## As6 Mo1 W1 Y2 [Pm]
PBEsol results
unit cell volume: 292.9 Å³
number of formula units Z: 1

## KBaMoF6 [P-31c]
r2SCAN+U results
unit cell volume: 311.6 Å³
number of atoms in the cell: 18
volume per atom: 17.31 Å³

## RaMn2N2 [Pnma]
r2SCAN results
unit cell volume (20 atoms): 311.0 Å³
volume per atom: 15.55 Å³

## Rh$_{3}$InSnS$_{2}$ [No. 166]
r2SCAN results
unit cell volume (hexagonal axes): 373.4 Å³
number of formula units Z: 3
volume per atom: 17.78 Å³

## K$_{3}$Ta$_{2}$AsSe$_{11}$ [No. 9]
r2SCAN0 results
unit cell volume (Z = 4): 1961 Å³
volume per atom: 28.84 Å³

## Ga4Al2PAs5 [P3m1]
PBEsol results
unit cell volume: 268.0 Å³
number of formula units Z: 1

## K$_{2}$Cu$_{9}$S$_{6}$ [No. 162]
r2SCAN results
unit cell volume (17 atoms): 418.2 Å³

## S1 Se1 Te1 Zn3 [Cc]
r2SCAN results
unit cell volume: 561.2 Å³
number of formula units Z: 4

## Ti$_{3}$In$_{2}$MnO$_{9}$ [No. 12]
PBE+U results
unit cell volume (60 atoms): 779.4 Å³

## BaTiTe3 [P63/mmc]
MACE-MPA-0 (machine-learned potential) results
unit cell volume (Z = 2): 318.4 Å³

## FeCoAl [No. 156]
r2SCAN results
unit cell volume (Z = 2): 69.78 Å³
volume per atom: 11.63 Å³

## BaMg$_{3}$TiN$_{4}$ [No. 88]
r2SCAN results
unit cell volume (144 atoms): 2010 Å³

## mercury(II) fluoride [No. 225]
revPBE+D3 results
unit cell volume: 171.7 Å³
number of atoms in the cell: 12

## low-cristobalite aluminum orthophosphate
PBEsol results
unit cell volume: 367.7 Å³
number of atoms in the cell: 24
volume per atom: 15.32 Å³

## Ca6HfS8 [Fm-3m]
MACE-MPA-0 (machine-learned potential) results
unit cell volume: 1467 Å³
number of formula units Z: 4
volume per atom: 24.44 Å³

## D019 Fe$_{3}$Ga
HSE06 results
remark: doubtful
unit cell volume (Z = 2): 104.6 Å³
volume per atom: 13.08 Å³